Computed values

compound & symmetry & theory & result \\
\hline
orthorhombic CsB3O5 & P212121 & MS2 & cell volume (36 atoms) 495.0 Å³ \\
orthorhombic MgMoO3 & Cmcm & GGA-PBEsol & cell volume V (20 atoms) 195.1 Å³ \\